First-principles data

When hcp hafnium metal (P6_3/mmc, no. 194) is calculated with LDA, the unit-cell volume is 41.43 Å³, the number of atoms in the cell is 2 and the volume per atom is 20.72 Å³. When monoclinic Ni7Ag4 (C2/m, no. 12) is calculated with EAM (force field), the unit-cell volume is 300.6 Å³, the number of atoms in the cell is 22 and the volume per atom is 13.66 Å³. We ran PET-MAD-S 1.6 (machine-learned potential) on Heusler TiFe2Sn (Fm-3m, no. 225) and found that its unit-cell volume (16 atoms) is 215.6 Å³ and its volume per atom is 13.47 Å³. When monoclinic Sc8Te3Se9 (C2, no. 5) is calculated with HSE06, the unit-cell volume is 1026 Å³ and the number of formula units Z is 2. We ran r2SCAN on SrIrCuZn (R3m) and found that its unit-cell volume (hexagonal axes, 12 atoms) is 254.6 Å³. We ran r2SCAN on orthorhombic Sr3Tl5 (Cmcm, no. 63) and found that its unit-cell volume is 1035 Å³ and its number of atoms in the cell is 32. When HfZr3Se12 (Cm) is calculated with rVV10, the unit-cell volume (32 atoms) is 790.3 Å³. When rock-salt TiC (Fm-3m) is calculated with PBEsol, the unit-cell volume (Z = 4) is 79.21 Å³. We ran PBEsol on ZrS (P63/mmc) and found that its unit-cell volume is 68.41 Å³, its number of atoms in the cell is 4 and its volume per atom is 17.10 Å³. When tetragonal BaSrH4 (P4/mmm, no. 123) is calculated with TPSS, the unit-cell volume is 113.0 Å³ and the number of formula units Z is 1. When monoclinic Be2Zn2TeSe3 (C2, no. 5) is calculated with r2SCAN, the unit-cell volume is 337.8 Å³, the number of atoms in the cell is 16 and the volume per atom is 21.11 Å³. We ran PBEsol on Mg7In2 (P-31m) and found that its unit-cell volume is 203.9 Å³, its number of atoms in the cell is 9 and its volume per atom is 22.66 Å³. When rhombohedral V3N2 (R-3c, no. 167) is calculated with HSE06, the unit-cell volume (hexagonal axes) is 284.7 Å³ and the number of formula units Z is 6. When rhombohedral MgZnAsI (R-3m, no. 166) is calculated with HSE06+D3, the unit-cell volume (hexagonal axes) is 592.9 Å³, the number of atoms in the cell is 24 and the volume per atom is 24.70 Å³. We ran r²SCAN+U on rhombohedral Ni3WO6 (R3, no. 146) and found that its unit-cell volume (hexagonal axes) is 309.9 Å³ and its number of formula units Z is 3. When orthorhombic Pb15Zr16SnO48 (Imm2, no. 44) is calculated with HSE06, the unit-cell volume (Z = 2) is 2330 Å³ and the volume per atom is 14.56 Å³.